| Compound | Symmetry | System | Functional | Remark | Result |
|---|---|---|---|---|---|
| K3GaF6 | R-3 | - | DFT (r2SCAN) | - | energy offset between the first and second valence bands 0.00 eV |
| MoTi2 | C2/m | - | DFT (r2SCAN) | - | elastic modulus c44 39.5 GPa; elastic modulus c55 56.3 GPa; elastic modulus c66 71.5 GPa; elastic modulus c15 8.4 GPa; elastic modulus c25 -13.5 GPa; elastic modulus c35 -5.3 GPa |
| TiHf3N4 | Cmmm | neutral V_Ti, 32 atoms per supercell, pure elements as reference | mBEEF | doubtful: it includes the strain energy of another functional's geometry | formation enthalpy 1.31 eV |
| VNbC2 | R-3m | - | r²SCAN+SOC | - | V orbital magnetic moment (spin quantization axis along a) -0.004 μ_B |
| Mo2W2Nb3 | R-3m | - | DFT (r2SCAN) | - | shortest W–Mo bond length 2.75 Å; Nb–Nb nearest-neighbor distance 2.76 Å; shortest Nb–Mo bond length 2.77 Å |
| Co2Ti3VP6O24 | P1 | - | hybrid DFT (HSE06) | - | magnitude of the largest Co magnetic moment within atomic spheres 2.69 μ_B; magnitude of the largest V magnetic moment within atomic spheres 1.51 μ_B; magnitude of the largest Ti magnetic moment within atomic spheres 0.56 μ_B |
| Co2Al3 | P-3m1 | - | DFT (r2SCAN) | - | lowest zone-centre optic mode frequency (negative when imaginary) 206.7 cm⁻¹ |
| In2Rh2Mg | P4/mbm | - | DFT (r2SCAN) | - | shortest Rh–In bond length 2.67 Å; shortest Mg–Rh bond length 2.86 Å |